Crystal, Symmetry, Case, Method, Remark, Result
rhombohedral ordered Ba₀.₈Sr₀.₂Te, R3̄m, -, r2SCAN+rVV10, -, m_e* 0.39 mₑ
Ca2Ag3AuGa4, P-4m2, -, r2SCAN meta-GGA, -, ε_2^inter(0.5 eV) 101; ε_2^inter(0.75 eV) 48; ε_2^inter(1 eV) 27; ε_2^inter(1.25 eV) 21; ε_2^inter(1.5 eV) 20; ε_2^inter(2 eV) 11
tetragonal Hf₃CN₂, I4/mmm, -, PET-OMAD-S (machine-learned potential), -, formation enthalpy -1.69 eV per atom
tetragonal Sc₃N, I4/mmm, -, r2SCAN meta-GGA, -, formation enthalpy -1.05 eV per atom
rhombohedral InGa₂, R3̄m, -, HSE12s, -, calculated bandgap 0.00 eV
monoclinic ZnCo₃(P₂O₇)₂, P2₁/c, -, HSE06 hybrid DFT, -, maximum absolute local magnetic moment on Co (atomic-sphere integration) 2.63 Bohr magnetons
rhombohedral MgTl₂S₄, R3̄m, on the lattice of MgTl2Se4, HSE06+D3(BJ), without LO-TO splitting, highest phonon wavenumber at q = 0 (without LO–TO splitting) 368 cm-1
Zr4AlSn, I422, -, SCAN, doubtful: it includes the strain energy of another functional's geometry, formation enthalpy -0.49 eV per atom
trigonal YMnO₂(BO₃), P3c1, -, r2SCAN+U, -, calculated minimum vertical gap between the valence and conduction bands 0.46 eV
orthorhombic Ti₆Mn₅Ir, Immm, -, r2SCAN with spin–orbit coupling, -, orbital moment μ_L of Ir for b-axis magnetisation 0.026 Bohr magnetons; orbital moment μ_L of Ir for spins parallel to the a axis 0.024 Bohr magnetons
amorphous Hf67Y33 oxynitride with 28% N, -, -, r2SCAN+rVV10, a learned potential made the glass; this method failed its lab check; its conductivities tend to be low, k_AF (T = 600 K) 0.923 W/(m K)
Ta3W2Ir, P4/mmm, -, r2SCAN meta-GGA, -, reflectance (λ = 450 nm) 56 %; reflectance (λ = 550 nm) 62 %; reflectance (λ = 633 nm) 62 %; reflectance (λ = 650 nm) 62 %